{"formula": "VTaZrO6", "sg": "P4_2nm", "case": "T = 300 K", "xc": "r²SCAN+U", "frequency ω at which the normalized cumulative κL reaches 50% [cm^-1]": 74, "frequency ω at which the normalized cumulative κL reaches 90% [cm^-1]": 207}
{"formula": "MgZrO3", "sg": "R3c", "case": "interstitial N", "xc": "the study of a defect (r²SCAN, against HSE06's band edges)", "defect formation energy at mid-gap under the most favorable growth conditions [eV]": 5.63, "interstitial E_f at EF = Eg/2 (elemental chemical potential) [eV]": 4.60}
{"formula": "RbLi2YCl6", "sg": "R-3", "xc": "r²SCAN+rVV10", "number of 4p electrons per rubidium atom in filled states": 6.0, "occupied Rb 4p band center relative to the valence band maximum [eV]": -8.30, "number of 4d electrons per yttrium atom in filled states": 1.6, "number of 3p electrons per chlorine atom in filled states": 5.6, "occupied Cl 3p band center relative to the valence band maximum [eV]": -1.02}
{"formula": "In2Sr2O5", "sg": "C2/m", "xc": "r2SCAN", "RMS atomic displacement (Sr, a axis, 298 K) [angstrom]": 0.079, "b-axis RMS displacement of Sr at 298 K [angstrom]": 0.079, "rms displacement of Sr along c at 298 K [angstrom]": 0.087, "RMS atomic displacement (In, a axis, 298 K) [angstrom]": 0.070, "b-axis RMS displacement of In at 298 K [angstrom]": 0.064, "rms displacement of In along c at 298 K [angstrom]": 0.071}
{"formula": "Sr2AgGe2", "sg": "C2/m", "case": "(20-1) surface", "xc": "r2SCAN", "r2SCAN E_ads(NH3, molecular) [eV]": -0.75}
{"formula": "Al2Ca2SiO7", "sg": "P-42_1m", "xc": "r2SCAN", "electron density-of-states effective mass [m_0]": 0.47, "effective density of states in the conduction band at 300 K [per cm³]": 8.1e+18, "E_CB2 − E_CB1 [eV]": 1.68, "effective mass of holes [m_0]": 5.3, "valence-band density-of-states effective mass [m_0]": 5.1, "effective valence band density of states (300 K) [per cm³]": 2.9e+20}
{"formula": "Sr2Pd2Cu", "sg": "Immm", "xc": "r2SCAN", "ε2^inter(3 eV)": 8.9, "ε2^inter(5 eV)": 4.9}
{"formula": "Ga2Ag2TeSe3", "sg": "C2", "case": "vacant gallium site", "xc": "HSE06", "(+3/+2) charge transition level above the VBM [eV]": 0.04, "(+3/+2) charge transition level below the CBM [eV]": 1.33, "(0/-1) charge transition level above the VBM [eV]": 0.49, "(0/-1) charge transition level below the CBM [eV]": 0.88, "(-1/-2) charge transition level above the VBM [eV]": 0.64, "(-1/-2) charge transition level below the CBM [eV]": 0.73}